Q: What does r2SCAN+rVV10 give for hydrogen chloride (P6₃/m, hexagonal)?
A: The main component Vzz of the chlorine EFG tensor is 29.66 10²¹ V/m², the Cl quadrupolar asymmetry parameter ηQ is 0.12, the ³⁵Cl NQR frequency is 29.37 MHz and the magnitude of the quadrupole coupling constant (QCC) of ³⁵Cl is 58.60 MHz.

Q: What does r2SCAN+rVV10 give for dichlorine oxide (I4₁/amd, tetragonal)?
A: The main component Vzz of the chlorine EFG tensor is 63.10 10²¹ V/m², the Cl quadrupolar asymmetry parameter ηQ is 0.06, the ³⁵Cl NQR frequency is 62.37 MHz and the magnitude of the quadrupole coupling constant (QCC) of ³⁵Cl is 124.65 MHz.

Q: What does r2SCAN+rVV10 give for CeCl₂F₆ (C2/m, monoclinic)?
A: The main component Vzz of the chlorine EFG tensor is 79.85 10²¹ V/m², the Cl quadrupolar asymmetry parameter ηQ is 0.04, the ³⁵Cl NQR frequency is 78.89 MHz and the magnitude of the quadrupole coupling constant (QCC) of ³⁵Cl is 157.75 MHz.

Q: What does r2SCAN+D4 give for PNCl2 (Cmc21)?
A: The main component Vzz of the chlorine EFG tensor is 28.61 10²¹ V/m², the Cl quadrupolar asymmetry parameter ηQ is 0.05, the ³⁵Cl NQR frequency is 28.27 MHz and the magnitude of the quadrupole coupling constant (QCC) of ³⁵Cl is 56.52 MHz.